Na3BiMg2O6 in C2/m, #12, at 600 K | DFT (r2SCAN) | third- to second-order force ratio F_3/F_2 in percent at classical thermal displacements 22 | four-phonon share of heat-carrying phonon scattering in per cent 11 | tunnelling contribution as a percentage of thermal conductivity 16
AgScSnS4 in Imma, #74, at 600 K | DFT (r2SCAN) | third- to second-order force ratio F_3/F_2 in percent at classical thermal displacements 29 | four-phonon share of heat-carrying phonon scattering in per cent 18 | tunnelling contribution as a percentage of thermal conductivity 26
Ba2CuO2Se in P4/mmm, #123, at 300 K | DFT (r2SCAN) | third- to second-order force ratio F_3/F_2 in percent at classical thermal displacements 18 | four-phonon share of heat-carrying phonon scattering in per cent 7 | tunnelling contribution as a percentage of thermal conductivity 3
Ag2MnCr2S6 in C2/m, #12, at 600 K | DFT (r2SCAN) | third- to second-order force ratio F_3/F_2 in percent at classical thermal displacements 24 | four-phonon share of heat-carrying phonon scattering in per cent 23 | tunnelling contribution as a percentage of thermal conductivity 10
Ca2B2O5 in P21/c, #14, at 300 K | DFT (r2SCAN) | third- to second-order force ratio F_3/F_2 in percent at classical thermal displacements 14 | four-phonon share of heat-carrying phonon scattering in per cent 16 | tunnelling contribution as a percentage of thermal conductivity 15
orthorhombic LaFeO3 in Pnma, at 300 K | r2SCAN+U | third- to second-order force ratio F_3/F_2 in percent at classical thermal displacements 14 | four-phonon share of heat-carrying phonon scattering in per cent 6 | tunnelling contribution as a percentage of thermal conductivity 11
Sr4CoTaO8 in Cmmm, #65, at 300 K | r2SCAN+U | third- to second-order force ratio F_3/F_2 in percent at classical thermal displacements 14 | four-phonon share of heat-carrying phonon scattering in per cent 9 | tunnelling contribution as a percentage of thermal conductivity 6
PtSn3S8 in R-3m, #166, at 600 K | r2SCAN+rVV10 | third- to second-order force ratio F_3/F_2 in percent at classical thermal displacements 21 | four-phonon share of heat-carrying phonon scattering in per cent 9 | tunnelling contribution as a percentage of thermal conductivity 4
Mg2HgSe3 in Cc, #9, at 300 K | r2SCAN+rVV10 | third- to second-order force ratio F_3/F_2 in percent at classical thermal displacements 25 | four-phonon share of heat-carrying phonon scattering in per cent 25
CuZnCr4S8 in F-43m, #216, at 300 K | DFT (r2SCAN) | third- to second-order force ratio F_3/F_2 in percent at classical thermal displacements 17 | four-phonon share of heat-carrying phonon scattering in per cent 5 | tunnelling contribution as a percentage of thermal conductivity 1
Ba2TaAs3 in Cmcm, #63, at 300 K | r2SCAN+rVV10 | third- to second-order force ratio F_3/F_2 in percent at classical thermal displacements 18 | four-phonon share of heat-carrying phonon scattering in per cent 6 | tunnelling contribution as a percentage of thermal conductivity 4
ScSiTe3 in P-31m, #162, at 600 K | r2SCAN+rVV10 | third- to second-order force ratio F_3/F_2 in percent at classical thermal displacements 26 | four-phonon share of heat-carrying phonon scattering in per cent 11 | tunnelling contribution as a percentage of thermal conductivity 5
A15 Mo3Pt in Pm-3n, at 300 K | DFT (r2SCAN) | third- to second-order force ratio F_3/F_2 in percent at classical thermal displacements 14 | four-phonon share of heat-carrying phonon scattering in per cent 4 | tunnelling contribution as a percentage of thermal conductivity 5
MnPt3Se8 in R-3m, #166, at 300 K | r2SCAN+rVV10 | third- to second-order force ratio F_3/F_2 in percent at classical thermal displacements 16 | four-phonon share of heat-carrying phonon scattering in per cent 5 | tunnelling contribution as a percentage of thermal conductivity 0.00
BaSn2S5 in Pccn, at 600 K | r2SCAN+rVV10 | third- to second-order force ratio F_3/F_2 in percent at classical thermal displacements 26 | four-phonon share of heat-carrying phonon scattering in per cent 11 | tunnelling contribution as a percentage of thermal conductivity 24
BaGa4O7 in Pmn21, #31, at 300 K | DFT (r2SCAN) | third- to second-order force ratio F_3/F_2 in percent at classical thermal displacements 17 | four-phonon share of heat-carrying phonon scattering in per cent 16 | tunnelling contribution as a percentage of thermal conductivity 24
Ga2TeS2 in I41md, #109, at 300 K | r2SCAN+rVV10 | third- to second-order force ratio F_3/F_2 in percent at classical thermal displacements 18 | four-phonon share of heat-carrying phonon scattering in per cent 11 | tunnelling contribution as a percentage of thermal conductivity 2
LiMgAlH6 in P321, #150, at 600 K | DFT (r2SCAN) | third- to second-order force ratio F_3/F_2 in percent at classical thermal displacements 28 | four-phonon share of heat-carrying phonon scattering in per cent 10 | tunnelling contribution as a percentage of thermal conductivity 16
Ti3SnO8 in P2, #3, at 600 K | DFT (r2SCAN) | third- to second-order force ratio F_3/F_2 in percent at classical thermal displacements 20 | four-phonon share of heat-carrying phonon scattering in per cent 9 | tunnelling contribution as a percentage of thermal conductivity 24
Sr3DyRhO6 in R-3c, at 300 K | DFT (r2SCAN) | third- to second-order force ratio F_3/F_2 in percent at classical thermal displacements 15 | four-phonon share of heat-carrying phonon scattering in per cent 5 | tunnelling contribution as a percentage of thermal conductivity 8
PdAu2O4 in P4/ncc, #130, at 300 K | DFT (r2SCAN) | third- to second-order force ratio F_3/F_2 in percent at classical thermal displacements 14 | four-phonon share of heat-carrying phonon scattering in per cent 4 | tunnelling contribution as a percentage of thermal conductivity 2
CaNiGe2O6 in C2/c, at 600 K | r2SCAN+U | third- to second-order force ratio F_3/F_2 in percent at classical thermal displacements 22 | four-phonon share of heat-carrying phonon scattering in per cent 12 | tunnelling contribution as a percentage of thermal conductivity 23
Ca3Sc2(SeO3)6 in R-3c, #167, at 600 K | DFT (r2SCAN) | third- to second-order force ratio F_3/F_2 in percent at classical thermal displacements 22 | four-phonon share of heat-carrying phonon scattering in per cent 12 | tunnelling contribution as a percentage of thermal conductivity 50
Dy2NiMnO6 in P21/c, #14, at 300 K | r2SCAN+U | third- to second-order force ratio F_3/F_2 in percent at classical thermal displacements 14 | four-phonon share of heat-carrying phonon scattering in per cent 6 | tunnelling contribution as a percentage of thermal conductivity 5